orthorhombic ordered Ba0.75Ca0.25Se in No. 65
functional: DFT-HSE06
harmonic mean of the directional hole effective masses: 0.465 m_0

MnLi2SiTe4 in I-42m
functional: TASK
remark: doubtful
harmonic mean of the directional hole effective masses: 0.477 m_0

hexagonal MgS in No. 186
functional: DFT (LDA)
harmonic mean of the directional hole effective masses: 0.720 m_0

monoclinic ZnCd3STe3 in No. 8
functional: DFT-HSE06
harmonic mean of the directional hole effective masses: 0.268 m_0
Hill shear modulus: 17.73 GPa
polycrystalline Young's modulus (Hill): 47.11 GPa
highest phonon frequency at q = 0 for the cell used in the calculation: 269.4 cm-1
mixing enthalpy with respect to I-42m Zn4STe3 and I-42m Cd4STe3: 3.742 meV per atom
Poisson's ratio (Voigt–Reuss–Hill average): 0.328